Sr2TiZrO6 (P4/mmm)
functional: PET-OMAD-S (machine-learned potential)
volume of the unit cell: 129.7 Å³
number of formula units Z: 1
volume per atom: 12.97 Å³

Na6BiH2Br (P63/mmc)
functional: r²SCAN+rVV10
cell volume (Z = 2): 422.2 Å³
volume per atom: 21.11 Å³

trigonal N6 Ta1 W5 (P3m1)
functional: r2SCAN meta-GGA
volume of the unit cell (12 atoms): 143.5 Å³

SnP3 (R-3m)
functional: DFT (PBE)
unit cell volume (hexagonal axes, 24 atoms): 519.8 Å³

monoclinic N12 Na2 Ti9 (C2/m)
functional: r2SCAN meta-GGA
unit-cell volume (Z = 2): 498.6 Å³
volume per atom: 10.84 Å³

tetragonal Mg1 Se2 Zn1 (P-4m2)
functional: r²SCAN+rVV10
volume of the unit cell: 96.80 Å³
number of formula units Z: 1

YIn2O2 (P-3m1)
functional: r2SCAN meta-GGA
unit cell volume (Z = 1): 100.6 Å³
volume per atom: 20.12 Å³

monoclinic Al1 Ga1 In1 N3 (Cm)
functional: DFT (PBE)
volume of the conventional unit cell (24 atoms): 305.4 Å³

In2GaAlSb3As (Amm2)
functional: PBE+D3(BJ)
unit-cell volume: 979.8 Å³
number of formula units Z: 4

auricupride (AuCu3)
functional: MACE-MPA-0 (machine-learned potential)
unit cell volume: 54.40 Å³
number of formula units Z: 1

tetragonal Al1 Au6 Mo1 (P4/mmm)
functional: EAM (force field)
remark: not the ground state
unit-cell volume (8 atoms): 137.0 Å³

hexagonal B2 Mg1 Ni3 (P6_222)
functional: r2SCAN meta-GGA
unit cell volume: 176.6 Å³
number of formula units Z: 3

orthorhombic Al1 Au4 Ba2 Ga1 Ge2 (C222)
functional: DFT (PBEsol)
conventional cell volume: 448.1 Å³
number of formula units Z: 2
volume per atom: 22.40 Å³

CdZnNb2S7 (C2)
functional: MACE-MPA-0+D3(BJ) (machine-learned potential)
unit cell volume (Z = 2): 527.3 Å³

tetragonal BiFeO3
functional: r²SCAN+rVV10
conventional cell volume: 64.72 Å³
number of formula units Z: 1
volume per atom: 12.94 Å³

orthorhombic C1 Ge7 (Amm2)
functional: DFT (PBEsol)
cell volume (16 atoms): 318.3 Å³

thortveitite-type Mg2P2O7
functional: r2SCAN meta-GGA
volume of the unit cell (Z = 2): 234.6 Å³

PdCu4 (Immm)
functional: r2SCAN meta-GGA
cell volume: 122.0 Å³
number of atoms in the cell: 10
volume per atom: 12.21 Å³

cubic Co3 Sb1 (Pm-3m)
functional: r2SCAN meta-GGA
cell volume (Z = 1): 48.68 Å³

tetragonal Cd1 P1 Sb1 (P4_122)
functional: r2SCAN meta-GGA
unit cell volume (Z = 4): 323.6 Å³
volume per atom: 26.97 Å³

orthorhombic Ag3 Cu2 Pt2 (Fmmm)
functional: MACE-MPA-0 (machine-learned potential)
cell volume V: 435.0 Å³
number of formula units Z: 4
volume per atom: 15.53 Å³

orthorhombic Hf1 La1 Nb1 O6 (Pna2_1)
functional: HSE06 hybrid DFT
unit-cell volume: 479.5 Å³
number of atoms in the cell: 36

Ba2CdGeO5 (Pmm2)
functional: DFT (PBE)
volume of the unit cell (Z = 1): 155.8 Å³

NbMo (Cmmm)
functional: PET-OMAD-S (machine-learned potential)
unit-cell volume (4 atoms): 65.24 Å³
volume per atom: 16.31 Å³

KPuBr6 (R-3)
functional: r²SCAN+rVV10
unit cell volume (hexagonal axes, 24 atoms): 854.9 Å³

tetragonal Hf1 Mn2 P2 (I4/mmm)
functional: optPBE-vdW
conventional cell volume: 132.7 Å³
number of formula units Z: 2

Zn2SnGeAs4 (Ama2)
functional: DFT (PBEsol)
conventional cell volume: 763.2 Å³
number of atoms in the cell: 32
volume per atom: 23.85 Å³

cubic Ag1 As1 Mg1 (F-43m)
functional: r²SCAN+rVV10
unit cell volume: 245.0 Å³
number of atoms in the cell: 12
volume per atom: 20.42 Å³

monoclinic Br5 Ca1 Ti1 (C2/c)
functional: HSE06 hybrid DFT
conventional cell volume (28 atoms): 901.8 Å³

CaSbO3 (R-3)
functional: r2SCAN meta-GGA
conventional cell volume (hexagonal axes): 409.4 Å³
number of atoms in the cell: 30

hexagonal Al1 B4 Re1 (P6/mmm)
functional: MS-PBEl
unit-cell volume: 51.45 Å³
number of formula units Z: 1

VO2 (Cmcm)
functional: HSE06 hybrid DFT
unit cell volume: 285.4 Å³
number of atoms in the cell: 24
volume per atom: 11.89 Å³